compound & space group & functional & net moment m per formula unit [Bohr magnetons] \\
\hline
CaZnHf2N4 & P2/m & r2SCAN meta-GGA & 0.00 \\
Ga$_2$SiN$_3$ & P31m & r2SCAN meta-GGA & 0.00 \\
Fr2LiPuBr6 & Fm-3m & r2SCAN+rVV10 & 5.0 \\
ThBN & Cmcm & r2SCAN+rVV10 & 0.00 \\
LiEu$_4$B$_3$N$_6$ & Im$\bar{3}$m & r2SCAN meta-GGA & 28.0 \\
Sc$_2$Ti$_4$GeO$_{13}$ & Cm & r2SCAN meta-GGA & 0.00 \\
Li3RuO4 & P2/c & r2SCAN meta-GGA & 0.00 \\
Cs$_4$Au$_2$O & I4/mmm & r2SCAN meta-GGA & 0.00 \\